Computed values

## LaSbSiO<sub>6</sub> (No. 11)
DFT-r2SCAN results
volume of the conventional unit cell: 241.9 Å³
number of atoms in the cell: 18

## ScHf2Fe6 (I41/amd)
DFT-r2SCAN results
cell volume: 521.6 Å³
number of atoms in the cell: 36

## La<sub>3</sub>PtPd<sub>8</sub> (No. 166)
DFT-HSE06 results
cell volume V (hexagonal axes): 693.5 Å³
number of atoms in the cell: 36

## Mg<sub>3</sub>Y<sub>2</sub>LuN<sub>3</sub>O<sub>3</sub> (No. 12)
SevenNet-0 (machine-learned potential) results
unit cell volume: 311.9 Å³
number of formula units Z: 2
volume per atom: 12.99 Å³